crystal  space group  system  method  remark  result
orthorhombic Ni2Pd2Pt  Immm  -  r2SCAN  -  magnetization M 0.6 μ_B/atom
Tl2Se3  C2/c  -  r²SCAN+rVV10  -  stiffness coefficient c11 35.3 GPa; stiffness coefficient c12 20.9 GPa; stiffness coefficient c13 23.1 GPa; stiffness coefficient c22 64.2 GPa; stiffness coefficient c23 17.0 GPa; stiffness coefficient c33 43.6 GPa
monoclinic Zn3Se2S  Cc  N substituting for S (N_S)  HSE06  -  (0/1-) CTL above the VBM 0.09 eV; (0/1-) CTL below the CBM 2.59 eV
rhombohedral Rb3GeF7  R-3m  -  r2SCAN  -  electron band mass 0.58 m_0
Mn4IrPd3  P4mm  -  r2SCAN  -  magnetization M 0.0 μ_B/atom
triclinic AuN2Te  P-1  -  r²SCAN + SOC  The undoped crystal's own electrons and holes change the coefficient by 10 μV/K or more up to 10¹⁸ per cm³ at 600 K and up to 10¹⁹ at 900 K, and the second set's often at heavier doping and lower temperature too. Those values hang on the gap, and on giving electrons and holes the same relaxation time. r2SCAN usually makes a gap too narrow. HSE06 gives these bands a gap of 1.13 eV  intrinsic electrical conductivity in the most conductive direction divided by the relaxation time at 600 K 0.011 ×10¹⁸ per Ω m s; intrinsic electrical conductivity in the most conductive direction divided by the relaxation time at 900 K 0.25 ×10¹⁸ per Ω m s; second-largest principal value of intrinsic σ/τ at 600 K 0.0042 ×10¹⁸ per Ω m s; second-largest principal value of intrinsic σ/τ at 900 K 0.089 ×10¹⁸ per Ω m s; undoped conductivity-to-relaxation-time ratio in the third most conductive principal direction at 600 K 7.2e-05 ×10¹⁸ per Ω m s; undoped conductivity-to-relaxation-time ratio in the third most conductive principal direction at 900 K 0.0012 ×10¹⁸ per Ω m s
CsKLiCl3  Cmcm  -  r²SCAN+rVV10  -  calculated band gap 5.8 eV
orthorhombic In2Ga3P3S3  Pmm2  -  r2SCAN  -  n-type DOS effective mass 0.18 m_0; effective conduction band density of states (300 K) 2e+18 per cm³; energy offset of the second conduction band from the first 0.27 eV; hole effective mass 1.3 m_0; density-of-states mass md* for holes 2.7 m_0; effective valence band density of states (300 K) 1.1e+20 per cm³
tetragonal SrAgSi  I-4m2  -  r²SCAN+D3(BJ)  -  formation enthalpy -0.4 eV per atom
hexagonal InGeP  P63mc  -  r2SCAN  doubtful  c-axis length 11.47 angstrom; minimum nearest-neighbour distance for In 3.009 angstrom
monoclinic Zr4AsTe5  C2/m  -  r²SCAN+rVV10  -  rigidity modulus 38 GPa; Young's modulus 94 GPa
orthorhombic Hg2CdSeTe2  Imm2  pressure: 3 GPa  r2SCAN  without LO-TO splitting  highest phonon wavenumber at q = 0 (without LO–TO splitting) 187 cm-1